With DFT (PBEsol), we obtain for the (1 1 0) surface plane of cubic GaAlGe (space group F-43m, #216) (film thickness 6.6 Å) a vacuum work function of 4.30 eV.
With hybrid DFT (HSE06), we obtain for rhombohedral La2NiVO6 (space group R-3, #148) (remark: not the ground state) a maximum spin magnetic moment on a single atom of 1.726 μ_B.
With hybrid DFT (HSE06), we obtain for orthorhombic Eu3VO6 (space group Cmc2_1, #36) a theoretical single-spin-channel band gap of 5.70 eV.
With r2SCAN shifted to the HSE06 gap + spin-orbit coupling, we obtain for monoclinic CsPb3Cl7 (space group C2/m, #12) a static refractive index n(0) of 2.08, a high-frequency dielectric constant ε∞ of 4.32, a refractive index at a wavelength of 589 nm of 2.18, a birefringence Δn at long wavelengths of 0.096, a refractive-index anisotropy at 589 nm of 0.130 and a νd of 14.
Calculations on rhombohedral ordered Cs1.5Li1.5P (space group R-3m, #166) with DFT-LDA (remark: doubtful) yield a hole conductivity effective mass (directional harmonic mean) of 2.828 m_e.
Calculations on rhombohedral NaBi2SbO6 (space group R3, #146) with DFT (r2SCAN) yield a theoretical minimum direct band gap of 3.72 eV and a bandgap calculated with spin–orbit coupling (SOC) of 3.01 eV.
With DFT (r2SCAN), we obtain for trigonal Li14P2O3N6 (space group P-3, #147) an E_form of -1.29 eV per atom.
With hybrid DFT (HSE06), we obtain for hexagonal Cd5(AsO4)3Cl (space group P6_3/m, #176) a theoretical minimum direct band gap of 2.92 eV and a bandgap calculated with spin–orbit coupling (SOC) of 2.92 eV.
Calculations on MnCo5Al4 (space group R-3m) with DFT (r2SCAN) yield an average volume per atom of 11.4 Å³ per atom.
Calculations on orthorhombic Hg2CdS3 (space group Cmc2_1, #36) (T = 300 K) with r2SCAN+rVV10 yield a frequency at which the normalised accumulated lattice thermal conductivity reaches 50% of 30 1/cm and a frequency at which the normalised accumulated lattice thermal conductivity reaches 90% of 101 1/cm.
With DFT (r2SCAN), we obtain for K3Ta(O2)4 (space group I-42m) a static relative permittivity of 10.2.
Calculations on half-Heusler ErNiSb (space group F-43m) with DFT (r2SCAN) (remark: without LO-TO splitting) yield a maximum zone-center phonon frequency (no LO-TO splitting) of 180 1/cm.
Calculations on rhombohedral YNi2RuGa4 (space group R-3m, #166) with DFT (r2SCAN) yield a CIE 1976 lightness of 75, an a* of 2, a CIE b* of 4 and a chroma in the CIE L*a*b* colour space of 4.
With hybrid DFT (HSE06), we obtain for the (1 0 1) surface plane of tetragonal ordered Mg0.5Hg0.25Cd0.25Se (space group I-42m, #121) (top layer a half-occupied layer of Se, then Hg, from the bulk band edges) a surface electron affinity (EA) of 4.94 eV.
Calculations on conduction electrons in triclinic YPSe3S (space group P-1, #2) with HSE06 + spin-orbit coupling yield a Seebeck coefficient S at T = 600 K and doping concentration 1e+18 cm⁻³ of -629 uV/K, a Seebeck coefficient S at T = 600 K and doping concentration 1e+19 cm⁻³ of -431 uV/K, a Seebeck coefficient S at T = 600 K and doping concentration 1e+20 cm⁻³ of -238 uV/K and a Seebeck coefficient S at T = 600 K and doping concentration 1e+21 cm⁻³ of -82 uV/K.
Calculations on trigonal KInUCl6 (space group P-31c, #163) with r2SCAN+U yield a Nv at 300 K of 1.5e+20 cm^-3, an energy separation to the next valence band of the same spin of 0.00 eV and a splitting between the highest spin-up and highest spin-down valence states of 0.39 eV.